Computed values

r2SCAN+rVV10 predicts that Co8Pt (space group Cmcm) has a formation energy per atom of -0.02 eV atom⁻¹. HSE06+D3(BJ) gives W3VSe8 (space group P-6m2, #187) (-0.8% (10-10) biaxial strain) a magnetic moment of 0.08 μB per atom. DFT-r2SCAN gives Zr36Ni11SnN12 (space group Pmm2, #25) a bulk modulus B of 162 GPa. r2SCAN+rVV10 with HSE06 band edges predicts that a Te-site vacancy (V_Te) in Cu2In2Te3S (space group C2, #5) (2a position (0, 0.76, 0), optimal growth conditions for forming this defect) has an E_form at the VBM (q = +2) of 1.67 eV, an E_form at the VBM (q = 0) of 1.44 eV, an E_form at the VBM (q = -1) of 2.44 eV and an E_form at the VBM (q = -2) of 3.53 eV. DFT-r2SCAN predicts that MgZnO2 (space group P4/mmm, #123) (under 10 GPa) has an atomic volume of 9.1 Å3/atom. DFT-r2SCAN gives AgCu2PS4 (space group I-42m, #121) (remark: signs depend on the cell's orientation) a linear electro-optic coefficient r41 of 2.24 pm/V and a linear electro-optic coefficient r63 of 2.09 pm/V. r2SCAN+rVV10, without spin-orbit coupling, averaged at 300 K, over all directions predicts that Ba3MoO6 (space group R-3, #148) has a mean hole effective mass m_h* of 7.80 m_0. DFT-PBEsol gives PtNi6Au (space group P4/mmm, #123) (-0.75% (001) biaxial strain) an atomic volume of 11.8 Å3/atom. DFT-r2SCAN gives In4Hf2SnO12 (space group P1, #1) an electron effective mass m* of 0.29 m_0. r2SCAN+rVV10 predicts that SrAu2Te2 (space group I4_1/amd, #141) has an average QTAIM atomic volume of Sr of 20.5 Å^3, an average QTAIM atomic volume of Au of 30.3 Å^3 and an average QTAIM atomic volume of Te of 37.7 Å^3. DFT-r2SCAN predicts that PbLaBi3Nb2O11Te (space group P21/m) has a formation energy per atom of -2.19 eV atom⁻¹. r2SCAN+U predicts that YTiO3 (space group Cc, #9) (T = 300 K) has a median free path ℓ of the phonons that carry heat of 58 nm, a κ-weighted median phonon speed of 3.8 km s⁻¹ and a median lifetime of heat-carrying phonons of 12 ps. DFT-r2SCAN gives Zr2AlSi2 (space group Immm) an interband imaginary permittivity ε″ at 0.5 eV of 47, an interband imaginary permittivity ε″ at 0.75 eV of 32, an interband imaginary permittivity ε″ at 1 eV of 25, an interband imaginary permittivity ε″ at 1.25 eV of 23, an interband imaginary permittivity ε″ at 1.5 eV of 21 and an interband imaginary permittivity ε″ at 2 eV of 22. r2SCAN+D4 gives Na2CdBr4 (space group Cmmm, #65) (remark: without LO-TO splitting) a highest Γ-point phonon frequency of 196 cm^-1. PET-MAD-S 1.6 (machine-learned potential) predicts that Sc2PdZn (space group Fm-3m, #225) has an atomic volume of 18.1 Å3/atom. DFT-HSE06 gives MgSnSbAs (space group I2_12_12_1, #24) a calculated E_g of 0.91 eV. MACE-MPA-0 (machine-learned potential) predicts that Y2NiAuC (space group P4/mmm, #123) (remark: without LO-TO splitting) has a highest Γ-point phonon frequency of 765 cm^-1. r2SCAN+rVV10 gives BiSbTe (space group Pnma) (at 300 K) a phonon frequency below which 50% of the heat is carried for a grain size of 100 nm of 41 cm^-1 and a phonon frequency below which 90% of the heat is carried for a grain size of 100 nm of 116 cm^-1. DFT-r2SCAN predicts that Hf2Mn3Ir (space group R-3m, #166) (remark: the magnetic order is undecided) has a largest local moment of 3.09 Bohr magnetons, a saturation magnetic polarisation J_s of 0.00 T, a spin polarization ratio at the Fermi energy (absolute value) of 0.00 % and an energy of the lowest non-ferromagnetic order relative to the ferromagnetic state of -54 meV per magnetic atom. r2SCAN+U predicts that MgNiP2O7 (space group P-1) (at 600 K) has a cutoff frequency for 50% of the phonon heat transport of 78 cm^-1 and a cutoff frequency for 90% of the phonon heat transport of 270 cm^-1. DFT-r2SCAN predicts that the 193Ir Mössbauer spectrum of Mg8IrAu2 (space group C2/m, #12) has an isomer shift at Ir nuclei with respect to a metallic Ir absorber of 0.76 mm/s. RPA, on RPBE's structures gives the rutile IrO2 (110) surface a hydrogen adsorption energy in the random phase approximation of -1.32 eV. r2SCAN with HSE06 band edges predicts that a native F interstitial (F_i) in L-Mg2NF has a photoluminescence linewidth at 300 K for recombination of a conduction-band electron with the defect in charge state 0 of 0.67 eV. DFT-r2SCAN gives ZrNb2C2 (space group C2/c, #15) a magnetic moment of 0.00 μB per atom. DFT-r2SCAN predicts that YbRu2Ge2 (space group I4/mmm, #139) has an interband imaginary permittivity ε″ at 0.5 eV of 57, an interband imaginary permittivity ε″ at 0.75 eV of 33, an interband imaginary permittivity ε″ at 1 eV of 22, an interband imaginary permittivity ε″ at 1.25 eV of 16, an interband imaginary permittivity ε″ at 1.5 eV of 14 and an interband imaginary permittivity ε″ at 2 eV of 15. DFT-r2SCAN gives ErB2C2 (space group P4/mbm, #127) a phonon contribution to the Helmholtz free energy (T = 50 K) of 109 meV atom⁻¹, a phonon contribution to the Helmholtz free energy (T = 100 K) of 108 meV atom⁻¹, a phonon contribution to the Helmholtz free energy (T = 200 K) of 102 meV atom⁻¹, a phonon contribution to the Helmholtz free energy (T = 298 K) of 90 meV atom⁻¹, a phonon contribution to the Helmholtz free energy (T = 600 K) of 27 meV atom⁻¹ and a phonon contribution to the Helmholtz free energy (T = 1000 K) of -105 meV atom⁻¹. DFT-r2SCAN gives Ba2Ru2Ga5 (space group P4/mmm) a bulk modulus B of 56 GPa. PBEsol+DMFT predicts that the YRh2B2C (100) surface (space group I4/mmm, #139) (3.7 Å thick film) has a maximum long-time d-shell magnetic moment in the paramagnetic phase of 0.058 Bohr magnetons, a largest instantaneous d-electron local moment of 1.193 Bohr magnetons and a quasi-particle mass in units of the bare band mass of 1.065. DFT-r2SCAN predicts that Ca4BiO3 (space group P6_3/mmc, #194) has a width of the transparency window above the lowest plasmon of 0.00 eV, a spectral width of the hyperbolic region of 0.54 eV, a chroma C* of 17, a CIELAB lightness of 71, a colour coordinate a* of -9 and a b* of 15. r2SCAN+D3(BJ) gives C6H12N2S4 (space group P-1, #2) a median optical transition energy E_med of 3.435 eV. DFT-r2SCAN predicts that Ba5Sr2 (space group R-3m, #166) has a magnetic moment of 0.00 μB per atom. DFT-r2SCAN gives V11Ru (space group Immm, #71) a stiffness coefficient c44 of 36.0 GPa, a stiffness coefficient c55 of 85.7 GPa and a stiffness coefficient c66 of 36.9 GPa.